* Mg4SiS6 (Cc, No. 9): r²SCAN (remark: signs depend on the cell's orientation) linear electrooptic coefficient r23 (electronic only) 0.08 pm/V, linear electrooptic coefficient r31 (electronic only) -0.24 pm/V, linear electrooptic coefficient r53 (electronic only) -0.24 pm/V, linear electrooptic coefficient r13 (electronic only) 0.05 pm/V, linear electrooptic coefficient r33 (electronic only) -0.25 pm/V, linear electrooptic coefficient r21 (electronic only) -0.10 pm/V